First-principles data

With DFT (r2SCAN), we obtain for YHf₄Zn₅ (P4/mmm, No. 123) a states at Fermi level with spin-orbit coupling of 0.37 per eV per atom and a cohesive energy with spin-orbit coupling of 3.80 eV/atom. Calculations on C10H10AuN2O2S8 (P21/c) with r²SCAN+rVV10 yield a states at Fermi level with spin-orbit coupling of 0.13 per eV per atom.